auricupride (AuCu3) | r2SCAN meta-GGA | conventional cell volume 52.08 Å³ | number of atoms in the cell 4
FeLa2MgSe5S (P1) | DFT (PBEsol) | unit-cell volume 221.7 Å³ | number of atoms in the cell 10